According to PBEsol+DMFT at 600 K with a fixed double counting, monoclinic Cr3S4 (double counting: fixed, bands: pbesol, kelvin: 600) has a magnetic-ion character at the poorer band edge in DMFT, set to 0 if gapless or if a wide band determines the gap of 0.00 % and a DMFT lasting moment m averaged over the Cr sites of 3.24 Bohr magnetons.
At the r2SCAN level, Sc2ZrFeCu2Al3 (No. 38) shows a number of 3d electrons per copper atom in filled states of 9.7, a centre of gravity of the occupied Cu 3d states with respect to the Fermi energy of -3.50 eV, a number of 3p electrons per aluminum atom in filled states of 2.6 and a centre of gravity of the occupied Al 3p states with respect to the Fermi energy of -2.86 eV.
According to r2SCAN+rVV10, hexagonal Nb2AlC(0001) on a rhombohedral GaGeTe(0001) substrate has a shortest interatomic distance across the interface of 2.75 angstrom and an interfacial dipole shift of 0.604 eV.
At the r2SCAN+rVV10 with HSE06 band edges level, PbI2 on Mo0.5W0.5Te2 (remark: this method failed a lab check: barrier for holes) shows a barrier height for holes going from Mo0.5W0.5Te2 to PbI2 of 1.88 eV.